Q: What does DFT (PBEsol) give for Cd<sub>2</sub>MgSe<sub>3</sub> (Cc, no. 9)?
A: The unit cell volume is 658.4 Å³ and the number of formula units Z is 4.

Q: What does PET-OMat-S (machine-learned potential) give for Nb<sub>3</sub>V<sub>2</sub>N<sub>5</sub> (P-6m2, no. 187)?
A: The unit cell volume (10 atoms) is 101.6 Å³.

Task: estimate the DFT (PBE) result for LiBa2ScO4 (Cmc21).
Answer: unit cell volume 546.9 Å³ and number of atoms in the cell 32

Task: estimate the DFT (r2SCAN) result for Be<sub>2</sub>Ti<sub>5</sub>ZrN<sub>2</sub> (Amm2, no. 38).
Answer: volume of the conventional unit cell 262.6 Å³, number of formula units Z 2 and volume per atom 13.13 Å³

Q: What does DFT (PBEsol) give for rocksalt barium sulfide?
A: The unit-cell volume is 255.1 Å³ and the number of atoms in the cell is 8.

Q: What does PET-OMAD-S (machine-learned potential) give for CsScSe2 (P-3m1)?
A: The unit cell volume (Z = 1) is 113.0 Å³ and the volume per atom is 28.25 Å³.

Q: What does DFT (r2SCAN) give for Cd<sub>2</sub>TlFe<sub>3</sub> (P4/mmm, no. 123)?
A: The volume of the unit cell (6 atoms) is 101.1 Å³.

Q: What does DFT (PBEsol) give for MoMgN<sub>2</sub> (P6<sub>3</sub>/mmc, no. 194)?
A: The unit cell volume is 76.46 Å³ and the number of atoms in the cell is 8.

Task: estimate the r2SCAN+rVV10 result for HfAg<sub>2</sub>K<sub>2</sub>S<sub>4</sub> (C222, no. 21).
Answer: unit cell volume (18 atoms) 462.8 Å³

Task: estimate the DFT (r2SCAN) result for Ni<sub>2</sub>Ir<sub>4</sub>WMo<sub>5</sub> (Cm, no. 8).
Answer: unit cell volume 343.2 Å³, number of atoms in the cell 24 and volume per atom 14.30 Å³

Q: What does LAK give for MgZnSSe (P3m1)?
A: The unit-cell volume is 93.04 Å³ and the number of formula units Z is 1.

Q: What does r2SCAN+rVV10 give for Ga<sub>3</sub>TlP<sub>4</sub> (P-43m, no. 215)?
A: The cell volume V (Z = 1) is 173.1 Å³.

Q: What does MACE-MPA-0 (machine-learned potential) give for AgDySe<sub>2</sub> (R-3m, no. 166)?
A: The cell volume (hexagonal axes, Z = 3) is 296.5 Å³.

Task: estimate the DFT (r2SCAN) result for OsMn<sub>2</sub> (Cmcm, no. 63).
Answer: unit-cell volume (Z = 4) 166.7 Å³

Task: estimate the PET-OMat-S (machine-learned potential) result for ZnHfMg (P4/nmm, no. 129).
Answer: conventional cell volume 116.5 Å³ and number of atoms in the cell 6

Q: What does vdW-DF-cx give for Sb<sub>4</sub>P<sub>3</sub>O<sub>16</sub>Se (Cm, no. 8)?
A: The unit cell volume is 670.6 Å³ and the number of formula units Z is 2.

Task: estimate the r2SCAN+D3(BJ) result for B4N3P (P-43m).
Answer: volume of the unit cell (8 atoms) 58.14 Å³ and volume per atom 7.267 Å³

Task: estimate the r2SCAN+U result for Li2GaVO4 (I-4m2).
Answer: unit-cell volume (Z = 2) 139.8 Å³

Q: What does r2SCAN+D3(BJ)-ATM+SOC give for Ti2GeSi3 (P4/nmm)?
A: The conventional cell volume is 172.5 Å³ and the number of formula units Z is 2.

Task: estimate the DFT (r2SCAN) result for Nb6GaSn (Amm2).
Answer: unit-cell volume 288.0 Å³ and number of formula units Z 2

Task: estimate the DFT (r2SCAN) result for CeBePuN3 (P21/m).
Answer: cell volume 164.0 Å³, number of atoms in the cell 12 and volume per atom 13.67 Å³

Task: estimate the DFT (r2SCAN) result for Pd2Pb3 (P63/mmc).
Answer: unit cell volume 240.7 Å³ and number of formula units Z 2

Task: estimate the DFT (PBEsol) result for MgSe (magnesium selenide) (R3m, no. 160).
Answer: cell volume V (hexagonal axes) 627.7 Å³ and number of formula units Z 12

Task: estimate the DFT (PBE) result for 4H-Ge (P63/mmc).
Answer: cell volume 191.6 Å³ and number of atoms in the cell 8

Q: What does DFT (PBE) give for cubic BaSnO3 (Pm-3m)?
A: The unit cell volume (5 atoms) is 72.74 Å³.

Q: What does MACE-MPA-0 (machine-learned potential) give for KTaO<sub>3</sub> (potassium tantalate) (Pnma, no. 62) (remark: doubtful)?
A: The unit cell volume is 314.1 Å³ and the number of atoms in the cell is 20.

Q: What does DFT (r2SCAN) give for Ga<sub>3</sub>Ru<sub>4</sub>Mo (I4/mmm, no. 139)?
A: The volume of the unit cell (Z = 2) is 220.5 Å³.

Q: What does GAM give for Sc3ZnGa2 (P4/mmm)?
A: The cell volume (Z = 1) is 114.0 Å³.

Task: estimate the r2SCAN+rVV10 result for ZnBe<sub>3</sub>O<sub>4</sub> (I-42m, no. 121).
Answer: unit cell volume 126.0 Å³ and number of formula units Z 2

Task: estimate the Stillinger-Weber (force field) result for Zn5S4Se (R3m).
Answer: unit cell volume (hexagonal axes) 613.0 Å³ and number of formula units Z 3

Q: What does vdW-DF-cx give for SnHgCu<sub>2</sub>SSe<sub>3</sub> (Cm, no. 8)?
A: The unit cell volume is 390.6 Å³, the number of atoms in the cell is 16 and the volume per atom is 24.41 Å³.

Q: What does DFT (LDA) give for hexagonal close-packed silver?
A: The volume of the conventional unit cell is 32.18 Å³, the number of atoms in the cell is 2 and the volume per atom is 16.09 Å³.